When Ba₄Ga₃Ge (Pmm2) is calculated with DFT (r2SCAN), the K0 is 25 GPa.